Calculated properties

crystal & space group & system & functional & remark & result \\
\hline
O8 Sc1 Tl1 W2 & C2/c, monoclinic & - & r2SCAN & - & volume 12.6 Å³/atom \\
3R-LaCuO2 & - & at 300 K & r2SCAN & - & frequency below which heat is carried (50%) 37 cm-1; frequency below which heat is carried (90%) 95 cm-1 \\
ordered RuSb0.5As1.5 & Pm, monoclinic & at 300 K & r2SCAN & - & frequency below which heat is carried (50%) 95 cm-1; frequency below which heat is carried (90%) 189 cm-1 \\
tetragonal SnO(001)/chalcopyrite CuAlTe2(001) & - & - & r2SCAN+rVV10 with HSE06 band edges & - & valence offset (film less substrate) 1.05 eV; conduction offset (film less substrate) -0.82 eV \\
Mo1 Ru2 Zn1 & Fm-3m, cubic & - & r2SCAN & - & plasma frequency 3.09 eV; rms Fermi velocity 5.10 ×10⁵ m/s; resistivity times mean free path 26.8 ×10⁻¹⁶ Ω m² \\
O4 W1 Zr1 & Pc, monoclinic & - & PBEsol & without LO-TO splitting & highest zone-center phonon 694 cm-1 \\
hexagonal La2O3 & P-3m1, trigonal & strontium-strontium pair (SrLa–SrLa) & HSE06 & the host may rearrange around Sr_La–Sr_La(+1); a lower state of Sr_La–Sr_La(+1) may be missing; the host may rearrange around Sr_La(+1) & binding energy (positive if they attract) (Fermi level at the host's own trapped hole's level) 1.38 eV \\
TlSrTaS4 & P21/m & - & r2SCAN + SOC & - & valence spin splitting 0.00 meV; valence spin splitting coefficient α 0.00 eV Å; conduction spin splitting 0.00 meV; conduction spin splitting coefficient α 0.00 eV Å \\